Simulation summary

| Compound | Space group | Method | Result |
|---|---|---|---|
| Br2 Co1 F2 Rb2 | C2/m, monoclinic | HSE06 | calculated direct band gap 4.71 eV |
| As2 Ba2 Ca1 F4 Zn2 | I4/mmm, tetragonal | HSE06 | calculated direct band gap 1.29 eV |
| KLiWO₄·H₂O | Pbca, orthorhombic | HSE06 | calculated direct band gap 6.81 eV; calculated band gap in the presence of spin-orbit coupling 6.80 eV; calculated lowest direct energy gap with spin–orbit effects 6.80 eV |
| Ac1 H8 K1 Zn2 | P-3, trigonal | HSE06 | calculated direct band gap 4.17 eV; calculated band gap in the presence of spin-orbit coupling 4.06 eV; calculated lowest direct energy gap with spin–orbit effects 4.06 eV |
| C4H4N8 | P21/c | HSE06 | calculated direct band gap 4.13 eV; calculated band gap in the presence of spin-orbit coupling 3.96 eV |
| Na2PuF6 | Immm | HSE06 | calculated direct band gap 3.64 eV |
| C1 Co1 Li2 O7 S1 | P2₁/m, monoclinic | r²SCAN+U | calculated direct band gap 3.68 eV |
| Bi1 O6 Y3 | Cmc2₁, orthorhombic | HSE06 | calculated direct band gap 2.73 eV; calculated band gap in the presence of spin-orbit coupling 2.36 eV; calculated lowest direct energy gap with spin–orbit effects 2.36 eV |